Task: estimate the r2SCAN+rVV10, against HSE06's band edges result for bismuth on the tellurium site (Bi_Te) in ordered GeTe0.25Se0.75 [#31].
Answer: acceptor transition level relative to the valence band maximum 0.04 eV and depth of the deepest CTL from the closest band edge 0.04 eV

Task: estimate the r2SCAN, against HSE06's band edges result for cadmium on the yttrium site (Cd_Y) in orthorhombic YF3 [#62].
Answer: acceptor transition level relative to the valence band maximum 2.17 eV, depth of the deepest CTL from the closest band edge 2.17 eV, defect-related photoluminescence (PL) peak energy 5.46 eV and classical carrier capture barrier ΔE_b 2.85 eV

Task: estimate the r2SCAN, against HSE06's band edges result for sodium on the calcium site (Na_Ca) in Ca3SnSe4 [#65].
Answer: acceptor transition level relative to the valence band maximum 0.35 eV and depth of the deepest CTL from the closest band edge 0.35 eV

Q: What does r2SCAN+rVV10, against HSE06's band edges give for Ag on Cd's site in CdBe4Te5 [I-4m2]?
A: The acceptor transition level relative to the valence band maximum is 0.26 eV and the depth of the deepest CTL from the closest band edge is 0.26 eV.